1. pseudowollastonite-type YSiO2N in No. 15, Eu substitutional on Y (EuY), site 4a at 0 0 0: r2SCAN with HSE06 band edges (remark: By its imaginary polar vibration the perfect crystal would distort at 0 K, and these numbers are for the undistorted form) unpaired electrons (charge +1) 5, unpaired electrons (charge 0) 6, unpaired electrons (charge -1) 7
2. Sb2(SO4)3 in P21/c, interstitial O: r2SCAN with HSE06 band edges unpaired electrons (charge +2) 0.00, unpaired electrons (charge -1) 1, unpaired electrons (charge -2) 0.00
3. Y2OS2 in P21/c, interstitial Y: r2SCAN with HSE06 band edges (remark: further charges may be stable) unpaired electrons (charge +3) 0.00, unpaired electrons (charge +2) 1
4. SrLaGaO4 in No. 107, Ga-on-La antisite defect (GaLa): r2SCAN with HSE06 band edges unpaired electrons (charge +1) 1, unpaired electrons (charge 0) 0.00, unpaired electrons (charge -2) 0.00